{"formula": "Hg1 K2 Sn1", "sg": "Cmcm, orthorhombic", "xc": "DFT-r2SCAN", "bulk modulus B [GPa]": 15}
{"formula": "Cu2 Hg1 S2 Sn1 Te2", "sg": "C2, monoclinic", "case": "Zn_Cu, substitution level 1/8", "xc": "DFT-PBEsol", "substitution energy E_sub [eV]": -0.21}
{"formula": "CaIr4Ge2", "sg": "P42/mnm", "xc": "DFT-r2SCAN", "stiffness coefficient c11 [GPa]": 256, "stiffness coefficient c12 [GPa]": 179, "stiffness coefficient c13 [GPa]": 139, "stiffness coefficient c33 [GPa]": 365, "stiffness coefficient c44 [GPa]": 71.3, "stiffness coefficient c66 [GPa]": 135}
{"formula": "hexagonal Pt2B(0001)/bcc Mo(111) interface", "xc": "r2SCAN+rVV10", "work of separation per unit area [J/m²]": 4.09, "closest atomic contact across the interface [angstrom]": 2.56, "Φ(Pt2B) − Φ(Mo) [eV]": 1.45}
{"formula": "Al2 Ni1 Ru1", "sg": "P4/mmm, tetragonal", "xc": "DFT-r2SCAN", "ratio of absorption cross-section to particle volume for a small sphere suspended in water at wavelengths of 400 to 700 nm [μm²/μm³]": 21, "ratio of absorption cross-section to particle volume for a small sphere suspended in water at wavelengths of 700 to 1350 nm [μm²/μm³]": 6.7}
{"formula": "Pt2 Sr1 Zn2", "sg": "I4/mmm, tetragonal", "xc": "DFT-r2SCAN", "mean Bader charge on strontium atoms [e]": 1.43, "mean Bader charge on platinum atoms [e]": -0.86, "mean Bader charge on zinc atoms [e]": 0.15}
{"formula": "Bi2 Pt2 Y7", "sg": "Imm2, orthorhombic", "xc": "DFT-r2SCAN", "number of 4d electrons per yttrium atom in filled states": 2.0, "DOS-weighted average of E − E_F over occupied Y 4d states [eV]": -1.88, "number of 5d electrons per platinum atom in filled states": 8.9, "DOS-weighted average of E − E_F over occupied Pt 5d states [eV]": -3.52, "number of 6s electrons per bismuth atom in filled states": 1.6, "DOS-weighted average of E − E_F over occupied Bi 6s states [eV]": -11.08}
{"formula": "Cr1 Fe2 Ge1", "sg": "F-43m, cubic", "xc": "DFT-r2SCAN", "number of 3d electrons per iron atom in filled states": 6.8, "DOS-weighted average of E − E_F over occupied Fe 3d states [eV]": -2.91, "number of 3d electrons per chromium atom in filled states": 5.2, "DOS-weighted average of E − E_F over occupied Cr 3d states [eV]": -2.82, "number of 4s electrons per germanium atom in filled states": 1.4, "DOS-weighted average of E − E_F over occupied Ge 4s states [eV]": -10.22}
{"formula": "Cu3 Mg4 Ni1", "sg": "P4/mmm, tetragonal", "xc": "DFT-r2SCAN", "(ρλ)_max (worst transport axis) [×10⁻¹⁶ Ω m²]": 10.1}
{"formula": "hexagonal lanthanum sesquioxide", "case": "Cu_i diffusion, q=+1", "xc": "RPA+ on HSE06's orbitals", "remark": "this method missed its lab check", "ΔE_m for migration in the (0 0 1) plane [eV]": 0.48}
{"formula": "Cu2 Te1 Y2", "sg": "P-6m2, hexagonal", "xc": "PBEsol+SOC", "plasma energy ħω_p along a [eV]": 3.7, "ħω_p,c [eV]": 2.2}
{"formula": "Bi3 Ca3 La1", "sg": "P213, cubic", "xc": "r2SCAN+rVV10", "energy above the hull (EAH) [meV/atom]": 0.0, "cohesion energy [eV/atom]": 3.79, "density ρ [g/cc]": 6.47, "formation energy with SOC [eV/atom]": -1.125}